DFT results

We ran DFT (r2SCAN) on NiRhSn4 [I4/mcm] and found that its real part of the dielectric constant at a wavelength of 633 nm is 0.97 and its absorptive part ε_2 of the complex permittivity for 633 nm light is 22.
When BiNi2Te3 [C2/m] is calculated with r²SCAN+rVV10, the real part of the dielectric constant at a wavelength of 633 nm is -5.9 and the absorptive part ε_2 of the complex permittivity for 633 nm light is 23.
When Ca3Pd8Ag [R3m, rhombohedral] is calculated with DFT (r2SCAN), the real part of the dielectric constant at a wavelength of 633 nm is -7.9 and the absorptive part ε_2 of the complex permittivity for 633 nm light is 16.
When Rh3Pt3B2 [Cmcm] is calculated with DFT (r2SCAN), the real part of the dielectric constant at a wavelength of 633 nm is -13 and the absorptive part ε_2 of the complex permittivity for 633 nm light is 23.